First-principles data

GaInNAs in Pm, no. 6 by PBE => unit cell volume (8 atoms) 153.6 Å³, volume per atom 19.20 Å³
Ta2Hf4Sc2C7 in P-3m1, no. 164 by r2SCAN => unit cell volume 195.0 Å³, number of atoms in the cell 15, volume per atom 13.00 Å³
UBa2Se2S2 in I4/mmm, no. 139 by r2SCAN+rVV10 => unit cell volume 447.3 Å³, number of atoms in the cell 14
ordered InSe0.5S0.5 in R3m, no. 160 by r2SCAN+D4 => unit cell volume (hexagonal axes, 24 atoms) 676.2 Å³
Sr2TlKBr6 in R3, no. 146 by PET-MAD-S 1.6 (machine-learned potential) => unit cell volume (hexagonal axes) 1175 Å³, number of atoms in the cell 30, volume per atom 39.18 Å³
Zn2NBr in P3m1, no. 156 by PBE+rVV10L => unit cell volume 72.92 Å³, number of formula units Z 1
Fe5Hf in F-43m, no. 216 by LDA => unit cell volume (Z = 4) 286.3 Å³, volume per atom 11.93 Å³
In5BP5Sb in Pmm2 by PBEsol => unit cell volume (Z = 1) 287.3 Å³, volume per atom 23.94 Å³